First-principles data

Ag₅Ti₃Sr (Pmma, No. 51); DFT-r2SCAN; unit cell volume: 1454 Å³; number of formula units Z: 8; volume per atom: 20.19 Å³
In₄Pd₅Hf (P4/mmm, No. 123); DFT-PBEsol; unit-cell volume: 173.9 Å³; number of atoms in the cell: 10